{"formula": "hexagonal close-packed Pt", "xc": "PBE", "unit-cell volume [Å³]": 31.38, "number of atoms in the cell": 2, "volume per atom [Å³]": 15.69}
{"formula": "rhombohedral CsCd4P3", "sg": "R-3m", "xc": "r2SCAN+D3(BJ)-ATM", "unit cell volume (hexagonal axes, Z = 3) [Å³]": 621.3}
{"formula": "cubic Y2SbTe", "sg": "Fd-3m", "xc": "PBEsol", "unit cell volume (64 atoms) [Å³]": 1822}
{"formula": "Ti5TaRu6", "sg": "Immm", "xc": "PET-OMat-S (machine-learned potential)", "cell volume (24 atoms) [Å³]": 356.8, "volume per atom [Å³]": 14.87}
{"formula": "rock-salt CsF", "xc": "rev-vdW-DF2", "volume of the conventional unit cell (8 atoms) [Å³]": 221.6}
{"formula": "monoclinic Co5Pd2", "sg": "C2/m", "xc": "r2SCAN", "unit cell volume [Å³]": 169.9, "number of formula units Z": 2}
{"formula": "tetragonal AlInN2", "sg": "P4/mmm", "xc": "SevenNet-0 (machine-learned potential)", "unit cell volume [Å³]": 44.96, "number of formula units Z": 1}
{"formula": "L10 CuNi", "sg": "P4/mmm", "xc": "PBEsol", "volume of the conventional unit cell (Z = 1) [Å³]": 21.56, "volume per atom [Å³]": 10.78}
{"formula": "rhombohedral GeCr2SiTe6", "sg": "R3", "xc": "rVV10", "unit cell volume (hexagonal axes, 30 atoms) [Å³]": 861.4}
{"formula": "rhombohedral Ba2ZnB2O6", "sg": "R-3m", "xc": "r2SCAN", "unit cell volume (hexagonal axes, Z = 3) [Å³]": 412.7}
{"formula": "monoclinic Se", "sg": "C2/m", "xc": "PET-OMat-S (machine-learned potential)", "unit cell volume (6 atoms) [Å³]": 143.4}
{"formula": "TaRuPt4", "sg": "F-43m", "xc": "HISS", "volume of the unit cell [Å³]": 382.7, "number of formula units Z": 4}
{"formula": "IrZn4", "sg": "I4/m", "xc": "r2SCAN", "unit cell volume [Å³]": 137.8, "number of atoms in the cell": 10, "volume per atom [Å³]": 13.78}
{"formula": "trigonal Ca3STe2", "sg": "P-3m1", "xc": "SevenNet-0 (machine-learned potential)", "cell volume [Å³]": 178.0, "number of atoms in the cell": 6, "volume per atom [Å³]": 29.67}
{"formula": "triclinic SbTe2Se6", "sg": "P-1", "xc": "r2SCAN+rVV10", "volume of the unit cell (18 atoms) [Å³]": 564.8}
{"formula": "RhCo2", "sg": "P-3m1", "xc": "PET-OMat-S (machine-learned potential)", "cell volume V (Z = 1) [Å³]": 36.59}
{"formula": "orthorhombic Ca2HfO4", "sg": "Pbam", "xc": "r2SCAN", "conventional cell volume [Å³]": 183.4, "number of atoms in the cell": 14}
{"formula": "orthorhombic Mn3Fe2B2", "sg": "Amm2", "xc": "PBE", "volume of the unit cell (Z = 2) [Å³]": 134.8}
{"formula": "triclinic AgFe2Br6Cl2", "sg": "P-1", "xc": "r2SCAN+U+rVV10", "conventional cell volume [Å³]": 346.5, "number of atoms in the cell": 11}
{"formula": "cubic BP", "xc": "r2SCAN+D3(BJ)", "unit cell volume [Å³]": 91.94, "number of atoms in the cell": 8}
{"formula": "cubic MgYPdRh", "sg": "F-43m", "xc": "PET-OMAD-S (machine-learned potential)", "unit cell volume [Å³]": 282.3, "number of atoms in the cell": 16}
{"formula": "Rb2InGaSe4", "sg": "I-42m", "xc": "PBEsol", "unit-cell volume (16 atoms) [Å³]": 457.7}
{"formula": "hcp Ag", "sg": "P63/mmc", "xc": "EAM (force field)", "volume of the unit cell (2 atoms) [Å³]": 34.43}
{"formula": "cubic GaCdBi2", "sg": "Fm-3m", "xc": "PBEsol", "volume of the conventional unit cell (Z = 4) [Å³]": 409.1, "volume per atom [Å³]": 25.57}